DFT results

When Ge vacancy in La2MgGeO6 (space group R-3) (in the growth that favours it most) is calculated with r2SCAN with HSE06 band edges (remark: further charges may be stable), the defect formation energy at the valence band maximum (q = +4) is 1.98 eV, the defect formation energy at the valence band maximum (q = +3) is 2.64 eV, the defect formation energy at the valence band maximum (q = +2) is 3.74 eV, the defect formation energy at the valence band maximum (q = 0) is 6.47 eV, the defect formation energy at the valence band maximum (q = -2) is 9.63 eV and the defect formation energy at the valence band maximum (q = -3) is 11.29 eV.
When Y5Al3 (space group I4/mcm) is calculated with DFT-r2SCAN, the Al–Al nearest-neighbor distance is 2.67 Å and the NN Y–Al separation is 3.11 Å.